First-principles data

Li$_{2}$AlBO$_{4}$ (Pmn2$_{1}$) was studied in r2SCAN, where its formation energy equals -2.7 eV per atom.
Within r2SCAN, hexagonal Dy(OH)$_{3}$ is found to have a formation energy of -2.1 eV per atom.
Within r2SCAN, LiCdBS3 (P1) is found to have a formation energy of -0.8 eV per atom.
WTaCuAl$_{5}$ (P4/mmm) was studied in r2SCAN, where its formation energy equals -0.2 eV per atom.